We ran rev-vdW-DF2 on Sn$_{3}$PtS$_{8}$ [P2/m, #10] and found that its unit cell volume (12 atoms) is 264.0 Å³.
We ran DFT-PBE on Pb$_{2}$Ti$_{2}$N$_{3}$F$_{3}$ [Pmmm, #47] and found that its unit cell volume (10 atoms) is 134.7 Å³.